Calculated properties

* Be6O5Te [P31m]: PET-OMAD-S (machine-learned potential) (remark: doubtful: the cell and its end members may not have kept one structure) mixing enthalpy with respect to P63mc BeO and P63mc BeTe 383.2 meV/atom